{"formula": "MgPt2AuO6", "sg": "Cmmm", "xc": "r²SCAN", "hull distance [meV/atom]": 63, "E_coh [eV atom⁻¹]": 4.31, "Fermi-level density of states [per eV per atom]": 0.23, "band-structure Sommerfeld coefficient γ_band [mJ/(mol K²)]": 5.4, "mass density [g/cm3]": 10.1, "ΔEf with SOC [eV atom⁻¹]": -0.973}
{"formula": "Ti8Se3", "sg": "C2/m", "xc": "r²SCAN", "hull distance [meV/atom]": 0.0, "E_coh [eV atom⁻¹]": 4.86, "Fermi-level density of states [per eV per atom]": 0.65, "band-structure Sommerfeld coefficient γ_band [mJ/(mol K²)]": 16.8, "mass density [g/cm3]": 5.64}
{"formula": "ZrRhIrZn", "sg": "F-43m", "xc": "r²SCAN", "hull distance [meV/atom]": 0.0, "E_coh [eV atom⁻¹]": 5.73, "Fermi-level density of states [per eV per atom]": 0.12, "band-structure Sommerfeld coefficient γ_band [mJ/(mol K²)]": 1.16, "mass density [g/cm3]": 12.09, "ΔEf with SOC [eV atom⁻¹]": -0.788}
{"formula": "Ta3Mn2", "sg": "P4/mmm", "xc": "r²SCAN", "hull distance [meV/atom]": 24, "E_coh [eV atom⁻¹]": 6.15, "Fermi-level density of states [per eV per atom]": 0.34, "band-structure Sommerfeld coefficient γ_band [mJ/(mol K²)]": 4.00, "mass density [g/cm3]": 14.5, "ΔEf with SOC [eV atom⁻¹]": -0.096}